First-principles data

Formula & Symmetry & Theory & Absolute reflectance anisotropy between polarizations at 555 nm [points] \\
\hline
La2BiO2 & I4/mmm & r2SCAN & 24 \\